First-principles data

| Crystal | Space group | Theory | Result |
|---|---|---|---|
| (AsF3)(BF3) | #19 | r2SCAN+rVV10 | unit cell volume 479.7 Å³; number of formula units Z 4 |
| LuScPt2Bi2 | R3m | PBE | volume of the unit cell (hexagonal axes, 18 atoms) 433.2 Å³ |
| Hf4CN3 | #166 | PBEsol | unit-cell volume (hexagonal axes) 279.1 Å³; number of formula units Z 3; volume per atom 11.63 Å³ |
| titanium palladium aluminum arsenide TiPdAlAs | #31 | PET-OMat-S (machine-learned potential) | cell volume (Z = 2) 137.2 Å³ |
| indium germanide InGe2 | #164 | r2SCAN | unit cell volume (78 atoms) 1926 Å³; volume per atom 24.69 Å³ |
| SnSi4C3Ge2 | #119 | GFN1-xTB (tight binding) | conventional cell volume 311.7 Å³; number of atoms in the cell 20 |
| Cs3HF2 | #164 | PET-MAD-S 1.6 (machine-learned potential) | unit cell volume 171.3 Å³; number of atoms in the cell 6; volume per atom 28.55 Å³ |
| Ag2ZnAsSeS3 | #9 | PBEsol | unit cell volume (Z = 4) 718.1 Å³ |
| LuNi2 Laves phase | Fd-3m | r2SCAN | conventional cell volume 343.4 Å³; number of formula units Z 8 |
| hafnium nitride Hf3N4 | #220 | PBEsol | unit cell volume 423.0 Å³; number of formula units Z 4 |
| titanium germanide TiGe | #216 | PET-OMAD-S (machine-learned potential) | unit cell volume (8 atoms) 191.9 Å³; volume per atom 23.99 Å³ |
| niobium selenide Nb3Se | #223 | HSE06 | unit cell volume (8 atoms) 132.2 Å³ |
| indium gallium phosphide In4GaP5 | #44 | MACE-MPA-0 (machine-learned potential) | conventional cell volume 510.5 Å³; number of atoms in the cell 20; volume per atom 25.53 Å³ |
| CdZn3SSe3 | #156 | PBEsol | unit cell volume 183.0 Å³; number of formula units Z 1 |
| Ag2CuPO4 | #1 | HSE06 | conventional cell volume (Z = 1) 106.3 Å³ |
| cinnabar-type CdTe | - | PBE | unit cell volume 191.6 Å³; number of formula units Z 3 |